First-principles data

NaLi6TaO6 (R-3m, No. 166) | DFT-r2SCAN | energy above hull (E_hull) 19 meV per atom | cohesive energy Ec 4.89 eV atom⁻¹ | theoretical density 4.16 g cm⁻³ | E_form (SOC) -2.352 eV atom⁻¹